DFT results

When tetragonal Fe$_4$Co$_5$ in I4/mmm, No. 139 is calculated with r2SCAN, the bulk modulus B$_0$ is 196 GPa.
We ran r2SCAN on tetragonal Ba$_2$Au$_4$In$_2$Al in I4/mmm, No. 139 and found that its L* is 80, its CIELAB a* (+ red, − green) is 5, its b* (CIELAB color) is 6 and its CIELAB chroma C* is 8.
When the Nb$_{\mathrm{Zr}}$ defect in monoclinic ZrSi$_2$O$_6$ in C2/c, No. 15 is calculated with HSE06, the ε(+1/0) − E$_v$ is 3.80 eV, the donor ionization energy (+1/0) is 2.98 eV, the acceptor ionization energy (0/-1) is 5.44 eV, the E$_c$ − ε(0/-1) is 1.34 eV, the ε(-1/-2) − E$_v$ is 6.43 eV and the E$_c$ − ε(-1/-2) is 0.36 eV.
When Mg on Sm's site in Sm3Au3Bi4 in I-43d (in the growth that favours it most) is calculated with r2SCAN+rVV10 with HSE06 band edges, the formation energy in the 0 charge state with the Fermi level at the valence band maximum is 1.31 eV and the formation energy in the -1 charge state with the Fermi level at the valence band maximum is 1.32 eV.
When NbWMn4 in P-3m1 is calculated with r2SCAN, the ρλ product along the least favorable axis is 38.6 ×10⁻¹⁶ Ω m².
When the (210) surface plane of orthorhombic LaPrFeN$_2$ in Pnma, No. 62 is calculated with r2SCAN, the work function φ is 2.5 eV.
We ran LDA on tetragonal Ca$_3$PbS$_4$ in P4/mmm, No. 123 and found that its hole effective mass m$_h$* harmonically averaged over directions is 0.137 mₑ, its Voigt–Reuss–Hill shear modulus is 41.03 GPa, its VRH-averaged elastic modulus E is 102.0 GPa, its Poisson's ratio (Voigt–Reuss–Hill average) is 0.243 and its longitudinal sound velocity v$_l$ (polycrystalline) is 5.383 km/s.
When AgRhF6 in P-1 is calculated with r2SCAN, the magnetization is 0.22 T.
When Hg4Si3GeSe4 in Cm is calculated with LDA (remark: doubtful: it includes the strain energy of another functional's geometry), the formation enthalpy is 0.0 eV/atom.
When tetragonal Sc$_2$Ni$_4$GaGe$_3$ in P-4m2, No. 115 is calculated with r2SCAN, the average partial charge on scandium by Bader partitioning is 1.63 e, the average partial charge on nickel by Bader partitioning is -0.54 e, the average partial charge on gallium by Bader partitioning is 0.14 e and the average partial charge on germanium by Bader partitioning is -0.41 e.
We ran r2SCAN+rVV10 on trigonal GeAsTe$_3$ in P-31m, No. 162 and found that its E$_{exf}$ is 18.0 meV Å⁻², its energy cost per atom of exfoliating a layer is 77 meV per atom and its exfoliation energy for a more favorable stacking order is 19.0 meV Å⁻².
We ran HSE06 on orthorhombic Mn$_2$HgS$_2$Te in Imm2, No. 44 (remark: not the ground state) and found that its net magnetic moment μ is 1.7 μ_B/atom.
We ran r2SCAN on rhombohedral LaNi$_2$Cu in R3m, No. 160 and found that its electric field gradient V$_{zz}$ at La is -11.9 ×10²¹ V/m², its lanthanum electric field gradient (EFG) asymmetry parameter is 0.00, its absolute value of the nuclear quadrupole coupling constant of lanthanum is 59.2 MHz, its highest pure quadrupole resonance frequency of lanthanum is 12.7 MHz, its electric field gradient V$_{zz}$ at Cu is 8.41 ×10²¹ V/m² and its copper electric field gradient (EFG) asymmetry parameter is 0.00.
We ran r2SCAN+U on trigonal KNpSnBr$_6$ in P-31c, No. 163 and found that its electric field gradient V$_{zz}$ at K is 0.069 ×10²¹ V/m², its potassium electric field gradient (EFG) asymmetry parameter is 0.00, its absolute value of the nuclear quadrupole coupling constant of potassium is 0.101 MHz, its highest pure quadrupole resonance frequency of potassium is 0.051 MHz, its electric field gradient V$_{zz}$ at Sn is 0.161 ×10²¹ V/m² and its tin electric field gradient (EFG) asymmetry parameter is 0.00.
We ran r2SCAN on Zr3FeRh2 in P4/mmm and found that its electric field gradient V$_{zz}$ at Fe is 1.57 ×10²¹ V/m², its iron electric field gradient (EFG) asymmetry parameter is 0.00, its electric field gradient V$_{zz}$ at Rh is -2.40 ×10²¹ V/m² and its rhodium electric field gradient (EFG) asymmetry parameter is 0.00.
When monoclinic CsLiTlCl$_3$ in P2$_1$/m, No. 11 is calculated with r2SCAN+rVV10, the theoretical lowest direct bandgap including spin-orbit interaction is 3.97 eV.
When tetragonal Ti$_2$TaZnC in P4/mmm, No. 123 is calculated with r2SCAN, the bulk modulus B$_0$ is 180 GPa.
We ran r2SCAN on tetragonal K$_2$PdF$_5$ in P4/mmm, No. 123 and found that its electric field gradient V$_{zz}$ at K is 1.63 ×10²¹ V/m², its potassium electric field gradient (EFG) asymmetry parameter is 0.73, its absolute value of the nuclear quadrupole coupling constant of potassium is 2.38 MHz and its highest pure quadrupole resonance frequency of potassium is 1.29 MHz.
When cubic TiNiAuZn in F-43m, No. 216 is calculated with r2SCAN, the 3d orbital population per Ti atom (occupied states) is 3.0, the centroid of the occupied Ti 3d PDOS (E$_F$ = 0) is -2.29 eV, the 3d orbital population per Ni atom (occupied states) is 8.9, the centroid of the occupied Ni 3d PDOS (E$_F$ = 0) is -1.80 eV, the 5d orbital population per Au atom (occupied states) is 9.6 and the centroid of the occupied Au 5d PDOS (E$_F$ = 0) is -5.75 eV.
When interstitial O in Bi2MgO4 in C2/m is calculated with HSE06 (remark: further charges may be stable), the ε(+4/+2) − E$_v$ is 0.38 eV, the E$_c$ − ε(+4/+2) is 2.85 eV, the ε(+2/0) − E$_v$ is 1.14 eV, the E$_c$ − ε(+2/0) is 2.09 eV, the acceptor ionization energy (0/-1) is 1.35 eV and the E$_c$ − ε(0/-1) is 1.88 eV.
When half-Heusler LiCdP in F-43m, No. 216 (using the r²SCAN-relaxed structure) is calculated with G₀W₀@PBE, the theoretical VBM–CBM gap is 1.2 eV. Experimentally, LiCdP (F-43m) has a band gap of 1.3 eV (half-Heusler).
We ran SevenNet-0 (machine-learned potential) on orthorhombic Ca$_2$ThTeS$_3$ in Amm2, No. 38 and found that its polycrystalline transverse sound velocity is 2.011 km/s and its elastic-constant Debye temperature T$_D$ is 216.6 K.
When hexagonal Ti$_3$Co$_2$Ir$_3$ in P-62m, No. 189 (uniaxial strain ε = -3.6% along [0001]) is calculated with AM05, the average DOS within approximately ±0.2 eV of the Fermi level is 1.012 states/eV per atom.
When the Cl$_{\mathrm{N}}$ defect in a-Si$_3$N$_4$ (arithmetic mean over sites) is calculated with HSE06 (remark: this method missed its lab check in oxides; a learned potential made the glass; only 3 of 6 sites gave a value), the vertical trap level above the valence band edge for q = +1 → +2 is 0.36 eV and the vertical defect level below E$_c$, charge state +1 to +2 is 3.98 eV.